Simulation summary

Zr6Sn2O (space group P4/mnc) by BEEF-vdW => density of states within about 0.4 eV of the Fermi level 0.720 states/eV per atom
O12 Re1 U3 (space group Im-3m) by TM (remark: doubtful) => density of states within about 0.4 eV of the Fermi level 0.605 states/eV per atom, spin polarisation near the Fermi level 42.18 %
AgPS (space group Pnma), at 3 GPa by DFT (PBEsol) => density of states within about 0.4 eV of the Fermi level 0.067 states/eV per atom
Ag1 Au2 Mg2 Sc2 Zn1 (space group P-4m2), neutral Ag antisite on the Au site (Ag(Au)) (site 2 of 2), 32-atom host supercell by rMS-RPBEl => density of states within about 0.4 eV of the Fermi level 0.504 states/eV per atom
karelianite (V2O3), vanadium-site Sb (Sb(V)), 1 of 16 replaced by GAM => density of states within about 0.4 eV of the Fermi level 0.662 states/eV per atom, spin polarisation near the Fermi level 99.51 %, net spin moment of the cell 30 μB, largest spin moment on one atom 2.037 μB
Ba1 In8 Mg4 (space group C2/m), neutral Mg vacancy defect (v(Mg)), 26-atom host supercell by MS1 => density of states within about 0.4 eV of the Fermi level 0.423 states/eV per atom
Ag5 Pd4 (space group C2/m), Pd-site Cu (Cu(Pd)) (next to 8 Ag and 4 Pd), 1 of 16 replaced by DFT (PBEsol) => density of states within about 0.4 eV of the Fermi level 0.452 states/eV per atom
TaNbS4 (space group P-3m1), -1% biaxial strain in the (0001) plane by DFT (r2SCAN) => density of states within about 0.4 eV of the Fermi level 0.637 states/eV per atom
Nb2 Ru2 Ta3 V1 (space group Fmmm) by DFT (PBEsol) => density of states within about 0.4 eV of the Fermi level 0.614 states/eV per atom, shear modulus (Hill average) 99.46 GPa, Young's modulus (Hill average) 261.5 GPa, highest zone-centre vibration of the computed cell 276.1 cm⁻¹, energy of mixing from Ta2NbRu and V2NbRu in the P4/mmm structure 28.70 meV/atom, Poisson's ratio (Hill average) 0.315
Mg2 Ti1 Zn1 (space group P4/mmm) by hybrid DFT (HSE06) => density of states within about 0.4 eV of the Fermi level 0.579 states/eV per atom
C6 Si5 V1 (space group P3m1) by PBEsol+SOC => density of states within about 0.4 eV of the Fermi level 0.189 states/eV per atom, largest spin moment on one atom 0.609 μB, largest orbital moment on one atom, in size 0.013 μB
TaTi (space group P4/mmm), 3 + 3 superlattice by WC => density of states within about 0.4 eV of the Fermi level 1.740 states/eV per atom
S1 Se7 Sn2 Ta2 (space group P3m1), (0001) plane strained biaxially by +0.8% by r2SCAN+D3(BJ) => density of states within about 0.4 eV of the Fermi level 0.340 states/eV per atom, energy relative to the unstrained cell 1.471 meV/atom, mean in-plane stress, positive in tension 1.243 GPa
S2 Se4 Sn1 Ti1 Zr1 (space group Cm) by rVV10 => density of states within about 0.4 eV of the Fermi level 0.222 states/eV per atom, highest zone-centre vibration of the computed cell 308.7 cm⁻¹
Ag4 B1 C1 (space group P4/mmm) by mBEEF => density of states within about 0.4 eV of the Fermi level 0.453 states/eV per atom
Hf5 Te4 (space group I4/m) by WC => density of states within about 0.4 eV of the Fermi level 0.587 states/eV per atom